Formula & Symmetry & Theory & Result \\
\hline
Sr2Au & Pnma, No. 62 & r2SCAN & unscreened plasma energy of free electrons 2.31 eV; least unscreened plasma energy over polarisations 1.97 eV; lowest plasmon 3.47 eV; width of clear window above plasmon 0.00 eV; plasmonic quality −ε1/ε2 at 633 nm 0.76; sunlight absorbed by an opaque piece 38 % \\
Ni12GaTe20Cl3 & C2/m, No. 12 & r²SCAN+rVV10 & density 6.72 g/cm³; energy above competing phases 35 meV/atom; cohesive energy 3.56 eV/atom; states at Fermi level 0.47 per eV per atom \\
half-Heusler YPdBi & F-43m, No. 216 & HSE06 with spin–orbit coupling & undoped conductivity over relaxation time (300 K) 0.35 ×10¹⁸ per Ω m s; undoped conductivity over relaxation time (600 K) 2.5 ×10¹⁸ per Ω m s; undoped conductivity over relaxation time (900 K) 6.0 ×10¹⁸ per Ω m s \\
BaAc2PtO5 & P4/mbm, No. 127 & r2SCAN & energy above hull 0.0 meV/atom; cohesive energy 6.06 eV/atom; density 9.45 g/cm³; formation energy with spin-orbit coupling -2.836 eV/atom \\